When BaPdCuGa (R3m) is calculated with PBEsol, the volume of the conventional unit cell (hexagonal axes, Z = 3) is 271.3 Å³. We ran r2SCAN on cubic Cu4MgY (F-43m, #216) and found that its volume of the conventional unit cell (24 atoms) is 368.9 Å³ and its volume per atom is 15.37 Å³. When hexagonal YZn5 (P6/mmm, #191) is calculated with HSE06, the volume of the conventional unit cell (Z = 1) is 103.1 Å³. We ran PET-OMat-S (machine-learned potential) on monoclinic Al2CoNi (P2_1, #4) and found that its volume of the conventional unit cell is 97.52 Å³ and its number of formula units Z is 2. We ran PBEsol on orthorhombic Li2S3 (Cmc2_1, #36) and found that its volume of the conventional unit cell is 361.1 Å³ and its number of formula units Z is 4. We ran RPBE on hexagonal CoCu (P-6m2, #187) and found that its volume of the conventional unit cell is 23.75 Å³ and its number of atoms in the cell is 2. When tetragonal CsF3Li2 (I4/mmm, #139) is calculated with PBEsol, the volume of the conventional unit cell (Z = 2) is 159.5 Å³ and the volume per atom is 13.29 Å³. When monoclinic AgIn2 (C2/m, #12) is calculated with PBE (remark: doubtful), the volume of the conventional unit cell (6 atoms) is 140.9 Å³.